Computed values

Crystal  Space group  Case  Theory  Lowest optical phonon at the zone centre (negative if imaginary) [cm⁻¹]
TiRhPtAu  Pmmm, orthorhombic  -  PBEsol  97.42
Ti₅Mn₄Cu  P4/mmm, tetragonal  -  PET-OMat-S (machine-learned potential)  49.37
ordered Na₀.₅Li₀.₅TaS₂  P3̄m1, trigonal  -1.5% biaxial strain in the (0001) plane, other dimensions held  PBEsol  47.99
ordered CuTe₀.₅S₀.₅  Cmc2₁, orthorhombic  -  PET-OMAD-S (machine-learned potential)  43.21